Within r²SCAN, Co2CuAl (space group P4/mmm) is found to have a net magnetic moment of 0.65 μB per atom.

CrGa2 (space group #123) was studied in r²SCAN, where its net magnetic moment equals 0.00 μB per atom.

Ba5Y (space group #123) was studied in r²SCAN, where its net magnetic moment equals 0.15 μB per atom.

Within WC, NbFeAs (space group #189) (remark: not the ground state) is found to have a net magnetic moment of 0.16 μB per atom.